Rb3LiPb2F9 in P-3m1, trigonal by r²SCAN => states at Fermi level with spin-orbit coupling 0.28 per eV per atom
Ta15Nb in Cmmm, orthorhombic by r²SCAN => states at Fermi level with spin-orbit coupling 1.30 per eV per atom, cohesive energy with spin-orbit coupling 7.44 eV/atom
Mg4PdSn3 in P4/mmm by r²SCAN => states at Fermi level with spin-orbit coupling 0.32 per eV per atom
Gd2MgTl in Fm-3m, cubic by r²SCAN => states at Fermi level with spin-orbit coupling 0.17 per eV per atom
Pt2NiAl in Fm-3m, cubic by r²SCAN => states at Fermi level with spin-orbit coupling 0.74 per eV per atom, cohesive energy with spin-orbit coupling 5.22 eV/atom
Ti3Pt2Ga3 in P-62m by r²SCAN => states at Fermi level with spin-orbit coupling 0.42 per eV per atom
V6SnSi in Pm-3, cubic by r²SCAN => states at Fermi level with spin-orbit coupling 1.05 per eV per atom
MgRh2Bi in Fm-3m, cubic by r²SCAN => states at Fermi level with spin-orbit coupling 0.42 per eV per atom
Y2FeIr4B4 in Fmmm, orthorhombic by r²SCAN => states at Fermi level with spin-orbit coupling 0.17 per eV per atom, cohesive energy with spin-orbit coupling 6.43 eV/atom
CeIr2Ge2 in P4/nmm, tetragonal by r²SCAN => states at Fermi level with spin-orbit coupling 0.71 per eV per atom
HfTi4Te10 in P-3m1 by r2SCAN+rVV10 => states at Fermi level with spin-orbit coupling 0.41 per eV per atom
YCo2Sb2 in I4/mmm by r²SCAN => states at Fermi level with spin-orbit coupling 0.37 per eV per atom
La8Ir3PdTe4 in R-3m by r2SCAN+rVV10 => states at Fermi level with spin-orbit coupling 0.81 per eV per atom
YbMn2 in Ama2, orthorhombic by r²SCAN => states at Fermi level with spin-orbit coupling 1.67 per eV per atom
Sr3Au5 in Cmcm by r²SCAN => states at Fermi level with spin-orbit coupling 0.34 per eV per atom
Ag5SbSe5 in C2/m, monoclinic by r²SCAN => states at Fermi level with spin-orbit coupling 0.37 per eV per atom
TlRhPaS3 in Cmcm, orthorhombic by r²SCAN => states at Fermi level with spin-orbit coupling 0.16 per eV per atom
Cs2KAm2Si4O14 in Cmmm, orthorhombic by r²SCAN => states at Fermi level with spin-orbit coupling 0.00 per eV per atom
CoPt2 in Cmcm by r²SCAN => states at Fermi level with spin-orbit coupling 0.94 per eV per atom, cohesive energy with spin-orbit coupling 5.00 eV/atom
YCoSn3 in I4mm, tetragonal by r²SCAN => states at Fermi level with spin-orbit coupling 0.33 per eV per atom
Pt6CuGa2 in P4_2/mnm, tetragonal by r²SCAN => states at Fermi level with spin-orbit coupling 0.61 per eV per atom
SrAg2SnSi in I4mm, tetragonal by r²SCAN => states at Fermi level with spin-orbit coupling 0.30 per eV per atom
Sr3Ir2In3 in C2/m, monoclinic by r²SCAN => states at Fermi level with spin-orbit coupling 0.43 per eV per atom
Ti4Ir2N in Fd-3m, cubic by r²SCAN => states at Fermi level with spin-orbit coupling 0.82 per eV per atom, cohesive energy with spin-orbit coupling 6.36 eV/atom